Computed values

Within DFT-r2SCAN, Ni2N in Pbcn is found to have a density of 7.769 g/cm³, a mean distance to the nearest neighbour of 1.867 Å, a lattice constant a of 4.184 Å, a lattice constant b of 5.611 Å, a lattice constant c of 4.785 Å and a mean distance from the Ni site to its 3 nearest neighbours of 1.921 Å.

Within DFT-r2SCAN, Zn2SnS4 in I-4 is found to have a density of 4.00 g/cm³, an energy above competing phases of 45 meV/atom and a cohesive energy of 3.28 eV/atom.

Nb2InSn in Cm was studied in DFT-r2SCAN, where its density equals 8.10 g/cm³, its energy above competing phases equals 49 meV/atom, its cohesive energy equals 4.76 eV/atom and its states at Fermi level equals 0.81 per eV per atom.

Within DFT-r2SCAN, ScSbO4 in P-421m is found to have a density of 5.41 g/cm³ and a cohesive energy of 5.54 eV/atom.

Ca3V12O29(BO3) in P1 was studied in DFT-HSE06, where its density equals 3.20 g/cm³ and its energy above competing phases equals 36 meV/atom.

Within r2SCAN+rVV10, ZnSnP2 in P-4m2 is found to have a density of 4.57 g/cm³, an energy above competing phases of -29 meV/atom and a cohesive energy of 3.32 eV/atom. As measured, ZnSnP2 (chalcopyrite, I-42d) has a density of 4.52 g/cm³ (298 K, X-ray).

Sc4SiN3 in P63/mmc was studied in DFT-r2SCAN, where its density equals 3.94 g/cm³, its energy above competing phases equals 70 meV/atom, its cohesive energy equals 6.17 eV/atom and its states at Fermi level equals 0.15 per eV per atom.

Ba7Y3O2 in Cmmm was studied in DFT-PBEsol, where its density equals 4.935 g/cm³, its mean distance to the nearest neighbour equals 2.948 Å, its lattice constant a equals 5.436 Å, its lattice constant b equals 27.98 Å, its lattice constant c equals 5.577 Å and its mean distance from the Y site to its 12 nearest neighbours equals 3.915 Å.